First-principles data

1. YRhSb2 (P4/nmm, #129): DFT-r2SCAN average volume per atom 23 A^3/atom
2. amorphous Si31Ge20Te49: r2SCAN+rVV10 (remark: a learned potential made the glass) harmonic lattice specific heat CV at 100 K 0.186 J/g·K, harmonic lattice specific heat CV at 150 K 0.224 J/g·K, harmonic lattice specific heat CV at 200 K 0.246 J/g·K, harmonic lattice specific heat CV at 250 K 0.259 J/g·K, harmonic lattice specific heat CV at room temperature 0.268 J/g·K, harmonic lattice specific heat CV at 400 K 0.277 J/g·K
3. ScRh3Sn2 (P-3m1): DFT-r2SCAN average volume per atom 17 A^3/atom
4. trigonal CaIr2P2 (0001) covered by cubic Si (111): r2SCAN+rVV10 with HSE06 band edges valence band offset of Si with respect to CaIr2P2 -0.36 eV